formula  symmetry  theory  volume [Å³ per atom]
LiCaHg  Imm2, #44  PBEsol  23.8